Crystal, Space group, Theory, Result, experiment
NbWB2, Pmc21, r²SCAN, energy above hull 10 meV/atom; cohesive energy 7.32 eV/atom; states at Fermi level 0.38 per eV per atom; unenhanced Sommerfeld coefficient 3.56 mJ/(mol K²); density 11.42 g/cm³; formation energy with spin-orbit coupling -0.614 eV/atom, -
Mg5Pt4Zn4, I4/m, r²SCAN, energy above hull 37 meV/atom; cohesive energy 3.49 eV/atom; states at Fermi level 0.27 per eV per atom; unenhanced Sommerfeld coefficient 8.2 mJ/(mol K²); density 8.86 g/cm³; formation energy with spin-orbit coupling -0.601 eV/atom, -
Fr2Hg3Po2, C2/m, r²SCAN+rVV10, energy above hull 46 meV/atom; states at Fermi level 0.005 per eV per atom; unenhanced Sommerfeld coefficient 0.077 mJ/(mol K²); density 8.38 g/cm³; formation energy with spin-orbit coupling -0.486 eV/atom, -
V2O(PO4), I41/amd, r²SCAN+U, energy above hull 0.0 meV/atom; states at Fermi level 0.06 per eV per atom; unenhanced Sommerfeld coefficient 1.12 mJ/(mol K²); density 3.91 g/cm³, -
Mg5Ga6, Cmmm, r²SCAN, energy above hull 31 meV/atom; cohesive energy 2.46 eV/atom; states at Fermi level 0.26 per eV per atom; unenhanced Sommerfeld coefficient 6.7 mJ/(mol K²); density 4.14 g/cm³, -
Bi3SiO7, P6_3, r²SCAN, energy above hull 105 meV/atom; cohesive energy 4.50 eV/atom; states at Fermi level 0.25 per eV per atom; unenhanced Sommerfeld coefficient 6.5 mJ/(mol K²); density 8.32 g/cm³; formation energy with spin-orbit coupling -1.519 eV/atom, -
Cs3Cu2NpBr9, C2/m, r²SCAN+rVV10, energy above hull 41 meV/atom; cohesive energy 3.42 eV/atom; states at Fermi level 0.21 per eV per atom; unenhanced Sommerfeld coefficient 7.3 mJ/(mol K²); density 5.14 g/cm³; formation energy with spin-orbit coupling -1.484 eV/atom, -
SrPtAl9, P63/mmc, r²SCAN, energy above hull 18 meV/atom; cohesive energy 3.99 eV/atom; states at Fermi level 0.26 per eV per atom; unenhanced Sommerfeld coefficient 6.7 mJ/(mol K²); density 4.23 g/cm³; formation energy with spin-orbit coupling -0.373 eV/atom, -
Rh5ZrP, P4/mmm, r²SCAN, energy above hull 14 meV/atom; cohesive energy 5.95 eV/atom; states at Fermi level 0.53 per eV per atom; unenhanced Sommerfeld coefficient 8.82 mJ/(mol K²); density 10.28 g/cm³, -
C15 Pt2Na, Fd-3m, r²SCAN, energy above hull 0.0 meV/atom; cohesive energy 4.58 eV/atom; states at Fermi level 0.35 per eV per atom; unenhanced Sommerfeld coefficient 2.46 mJ/(mol K²); density 12.98 g/cm³; formation energy with spin-orbit coupling -0.402 eV/atom, -
Rh, R-3m, r²SCAN, energy above hull 32 meV/atom; cohesive energy 5.41 eV/atom; states at Fermi level 1.48 per eV per atom; unenhanced Sommerfeld coefficient 3.49 mJ/(mol K²); density 12.43 g/cm³, "Rh (Fm-3m): cohesive energy 5.76 eV per atom (sublimation enthalpy); Rh (fcc, Fm-3m): Sommerfeld coefficient 4.9 mJ/(mol K²), density 12.4 g/cm³ (293 K)"
Al5Zn3Ba2, Ibam, r²SCAN, energy above hull 14 meV/atom; cohesive energy 2.92 eV/atom; states at Fermi level 0.39 per eV per atom; unenhanced Sommerfeld coefficient 9.2 mJ/(mol K²); density 4.44 g/cm³, -